Q: What does DFT (PBEsol) give for the Pd-Co compound PdCo (space group P3m1)?
A: The conventional cell volume (Z = 8) is 203.4 Å³.

Task: estimate the r2SCAN meta-GGA result for ZrRhZnIn (space group F-43m).
Answer: conventional cell volume (16 atoms) 275.6 Å³ and volume per atom 17.22 Å³

Q: What does r2SCAN meta-GGA give for the Sr-Pd-Cu compound SrPdCu (space group Pnma)?
A: The conventional cell volume (Z = 4) is 254.0 Å³.

Q: What does r2SCAN meta-GGA give for the Yb-Pt compound YbPt2 (space group P6/mmm)?
A: The conventional cell volume (3 atoms) is 61.98 Å³ and the volume per atom is 20.66 Å³.

Task: estimate the HSE06 hybrid DFT result for NaHHfF6 (space group P1).
Answer: conventional cell volume 128.3 Å³ and number of formula units Z 1

Task: estimate the DFT (PBEsol) result for Ni2IrPtCu2Al2 (space group P-4m2).
Answer: conventional cell volume 100.1 Å³ and number of formula units Z 1

Task: estimate the HSE06 hybrid DFT result for LaTiAs (space group P4/nmm).
Answer: conventional cell volume 135.0 Å³ and number of atoms in the cell 6

Q: What does SevenNet-l3i5 (machine-learned potential) give for InGaScAlO6 (space group R3)?
A: The conventional cell volume (hexagonal axes) is 327.2 Å³ and the number of atoms in the cell is 30.

Q: What does DFT (PBEsol) give for Ag2BrCl (space group P4/mmm)?
A: The conventional cell volume is 86.63 Å³, the number of formula units Z is 1 and the volume per atom is 21.66 Å³.

Q: What does GFN1-xTB (tight binding) give for Ga2AlAs3 (space group P3m1)?
A: The conventional cell volume is 278.4 Å³ and the number of formula units Z is 2.

Task: estimate the HSE06 hybrid DFT result for NaCuHf2Se5 (space group Cmcm).
Answer: conventional cell volume (36 atoms) 866.9 Å³

Task: estimate the r2SCAN meta-GGA result for barium copper bismuth arsenide (Ba2Cu2BiAs) (space group P-6m2).
Answer: conventional cell volume 671.6 Å³ and number of atoms in the cell 24

Task: estimate the DFT-LDA result for α-tantalum hemicarbide (space group P-3m1).
Answer: conventional cell volume (Z = 1) 40.04 Å³

Task: estimate the r2SCAN meta-GGA result for ScAsSe (space group P4/nmm).
Answer: conventional cell volume (6 atoms) 117.5 Å³ and volume per atom 19.59 Å³

Q: What does DFT (PBEsol) give for the La-Ni-Zn compound LaNiZn (space group P4/nmm)?
A: The conventional cell volume (6 atoms) is 116.6 Å³.

Task: estimate the r2SCANh result for the Na-In-Al-Sn compound Na2InAlSn4 (space group P21).
Answer: conventional cell volume 454.6 Å³ and number of formula units Z 2

Q: What does r2SCAN meta-GGA give for the Sr-Ni-Zn compound Sr5NiZn4 (space group P-1)?
A: The conventional cell volume is 603.2 Å³, the number of formula units Z is 2 and the volume per atom is 30.16 Å³.

Task: estimate the MS0 result for magnesium silver gold oxide (Mg2AgAuO4) (space group Cmmm).
Answer: conventional cell volume 188.6 Å³, number of atoms in the cell 16 and volume per atom 11.79 Å³

Task: estimate the rev-vdW-DF2 result for kesterite Cu2ZnGeS4 (space group I-4).
Answer: conventional cell volume 305.4 Å³ and number of formula units Z 2

Q: What does r2SCAN meta-GGA give for CaCuGa4 (space group Cmcm)?
A: The conventional cell volume (Z = 4) is 425.8 Å³.

Q: What does r2SCAN meta-GGA give for scandium oxide (Sc4O3) (space group Pm-3m)?
A: The conventional cell volume (Z = 1) is 89.04 Å³.

Q: What does r2SCAN+rVV10 give for Ag2ZnBe3Al2Te8 (space group P-4)?
A: The conventional cell volume is 428.0 Å³ and the number of atoms in the cell is 16.

Task: estimate the r2SCAN meta-GGA result for the Y-Ni-Al compound Y3Ni6Al2 (space group Im-3m).
Answer: conventional cell volume (Z = 4) 700.5 Å³ and volume per atom 15.92 Å³

Q: What does rev-vdW-DF2 give for rhombohedral tin telluride?
A: The conventional cell volume (hexagonal axes, Z = 3) is 194.3 Å³.